Computed values

## Mn2TaNbO7 (Cmc2_1, orthorhombic)
PBE+U results
unit cell volume: 564.1 Å³
number of atoms in the cell: 44

## SrCd2Hg6 (Immm)
DFT (r2SCAN) results
unit cell volume (Z = 2): 467.1 Å³

## GaInAlN3 (C2/m, monoclinic)
optB88-vdW results
unit cell volume: 255.0 Å³
number of atoms in the cell: 24

## wurtzite ZnSe (P63mc)
TPSS results
conventional cell volume (4 atoms): 92.50 Å³

## TaPt (Pmma, orthorhombic)
DFT (r2SCAN) results
conventional cell volume: 64.77 Å³
number of atoms in the cell: 4
volume per atom: 16.19 Å³

## Cs2CdPbBr6 (P4/mmm, tetragonal)
DFT (r2SCAN) results
volume of the unit cell: 381.5 Å³
number of atoms in the cell: 10
volume per atom: 38.15 Å³

## CaGa2O4 (calcium gallate) (Pna2_1, orthorhombic)
DFT (r2SCAN) results
cell volume (Z = 8): 729.1 Å³
volume per atom: 13.02 Å³

## ZnTiF6 (zinc hexafluorotitanate) (R-3, rhombohedral)
DFT (r2SCAN) results
unit cell volume (hexagonal axes, 24 atoms): 310.1 Å³

## Ta4CoW5 (P4/mmm)
DFT-PBEsol results
volume of the conventional unit cell (10 atoms): 158.6 Å³

## ErNi2Al5 (Immm, orthorhombic)
DFT (r2SCAN) results
cell volume V: 254.4 Å³
number of formula units Z: 2

## Ba2HfPbO6 (P4/mmm, tetragonal)
SevenNet-l3i5 (machine-learned potential) results
unit cell volume (Z = 1): 156.3 Å³
volume per atom: 15.63 Å³

## Mg3RhAg2 (P4/mmm, tetragonal)
DFT (r2SCAN) results
volume of the unit cell: 101.1 Å³
number of formula units Z: 1

## Sc4FeAu9Si7 (P-6, hexagonal)
DFT-PBE results
unit-cell volume (Z = 1): 378.8 Å³

## Mn2PdIn (F-43m, cubic)
SevenNet-l3i5 (machine-learned potential) results
unit-cell volume (16 atoms): 262.8 Å³

## zinc-blende aluminum antimonide
r2SCAN+rVV10 results
volume of the conventional unit cell: 233.6 Å³
number of formula units Z: 4

## TiTaNiAl5 (P2)
PET-OMat-S (machine-learned potential) results
unit cell volume (8 atoms): 122.1 Å³
volume per atom: 15.27 Å³

## Ge3Se2O4 (P1, triclinic)
SevenNet-0 (machine-learned potential) results
unit-cell volume (Z = 1): 174.5 Å³

## SnZrSSe3 (P3m1, trigonal)
PET-MAD-S 1.6+D3(BJ) (machine-learned potential) results
unit cell volume: 151.0 Å³
number of formula units Z: 1
volume per atom: 25.17 Å³

## BiGaSO6 (P312, trigonal)
DFT (LDA) results
volume of the conventional unit cell (9 atoms): 99.52 Å³

## Cu2WSe4 (copper tungsten selenide) (P-42m, tetragonal)
r2SCAN+rVV10 results
unit cell volume: 167.4 Å³
number of atoms in the cell: 7
volume per atom: 23.92 Å³

## Lu31SbO32(O2)16 (Cm, monoclinic)
DFT (r2SCAN) results
cell volume: 2335 Å³
number of atoms in the cell: 192
volume per atom: 12.16 Å³

## Ba3Au2Cu2As4 (P-3m1, trigonal)
DFT-PBEsol results
volume of the conventional unit cell (Z = 1): 270.6 Å³

## CsLiB2C14 (Amm2)
DFT (r2SCAN) results
unit cell volume: 434.9 Å³
number of atoms in the cell: 36
volume per atom: 12.08 Å³

## NaBa2AgBr6 (R3, rhombohedral)
r2SCAN+SOC results
volume of the unit cell (hexagonal axes): 1045 Å³
number of atoms in the cell: 30

## LaSbTe (Pnma, orthorhombic)
r2SCAN+rVV10 results
cell volume V: 375.4 Å³
number of formula units Z: 4
volume per atom: 31.28 Å³

## Mo4TcSiB2 (I4/mcm)
DFT (LDA) results
conventional cell volume: 384.3 Å³
number of atoms in the cell: 32

## SnO2 (tin dioxide) (Pbcn, orthorhombic)
hybrid DFT (HSE06) results
volume of the unit cell (Z = 12): 429.8 Å³

## ZrTi2O3 (P-62m, hexagonal)
r2SCAN+U results
cell volume V (Z = 1): 67.44 Å³
volume per atom: 11.24 Å³

## BN (P-6m2)
vdW-DF-cx results
volume of the unit cell: 34.21 Å³
number of formula units Z: 2

## ordered CoNiGe0.5Si1.5 (Pm, monoclinic)
MACE-MPA-0 (machine-learned potential) results
unit-cell volume: 97.96 Å³
number of atoms in the cell: 8

## Sc4Co2Cu (R-3m, rhombohedral)
MACE-MPA-0 (machine-learned potential) results
unit-cell volume (hexagonal axes, 21 atoms): 369.3 Å³
volume per atom: 17.59 Å³

## HfTiGe (Ima2)
HSE12s results
cell volume V: 212.7 Å³
number of formula units Z: 4